First-principles data

compound	space group	system	method	remark	result
LuYCu₂Te₄	P2/m	-	r2SCAN+rVV10	-	D_calc 6.87 g/cm³; decomposition energy ΔEd (compound minus competing phases) 26 meV/atom; E_coh per atom 4.41 eV atom⁻¹
Fe₅SiB₂	I4/mcm	-	PBE	-	formation energy -0.36 eV atom⁻¹
Mg(ClO₂)₂	P1̄	-	r2SCAN+rVV10	-	D_calc 2.67 g/cm³; decomposition energy ΔEd (compound minus competing phases) 247 meV/atom; E_coh per atom 3.01 eV atom⁻¹
ScAlGe	Cmcm	-	r2SCAN	-	formation energy -0.64 eV atom⁻¹
CaMgGa	P6̄2m	-	r2SCAN, for the best-conducting or the mean polarisation	-	lowest plasmon resonance energy (max-conductivity or avg. polarization) 11.98 eV
MgCN₂	R3̄m	-	derived from r2SCAN and from AFQMC on cohesion (with the RPA's size correction)	-	volume-normalised AFQMC cohesive energy 0.498 eV/Å³
GeSi₃	P3̄m1	-	PBE	-	average volume per atom 21.1 Å3/atom
MgHgSe2	P-4m2	-	r2SCAN+rVV10	-	conduction-band effective mass 0.13 m0
W₂Ta	I4/mmm	-	PBE	without LO-TO splitting	highest phonon wavenumber at q = 0 (without LO–TO splitting) 206 cm⁻¹
Mg₄Al₄Si₃	Immm	-	PBEsol	-	D_calc 2.42 g/cm³; density of states at the Fermi level 0.39 per eV per atom
vacancy-ordered double perovskite Cs₂PdBr₆	Fm3̄m	-	r2SCAN+rVV10	-	D_calc 4.80 g/cm³; E_coh per atom 2.85 eV atom⁻¹
K₂RuCl₆	Fm3̄m	-	PBE	-	max. atomic moment 1.26 μB; magnetization 0.09 T; Fermi-level spin polarization magnitude 100 %; lowest energy among non-FM spin configurations, referenced to FM 17 meV per magnetic atom
Li₂ClF	P4/mmm	(110) facet, film thickness 11.8 Å	HSE06+D3(BJ)	doubtful: the cells may differ in a second way, such as a distortion that only some of them made, so their differences needn't come from the stated change	calculated bandgap 7.55 eV
ZnSiN2	R-3m	-	LDA	-	conduction-band effective mass 0.43 m0
MoSTe	R3m	isolated sheet, 3L	PBE+D3(BJ)	-	energy of cleavage 0.85 J/m^2
Dy₄Au₉In₃	Pm3̄m	nonmagnetic calculation	PBE	-	formation energy -0.71 eV atom⁻¹